Al<sub>2</sub>NP (space group P-6m2) was studied in DFT (LDA), where its calculated E<sub>g</sub> equals 0.51 eV.

3C-SiC (space group F-43m) (+2% uniaxial strain along [110]) was studied in DFT-PBE, where its calculated E<sub>g</sub> equals 1.17 eV. Measurements on unstrained SiC (β, sphalerite, F-43m) find a band gap of 2.3 eV (298 K).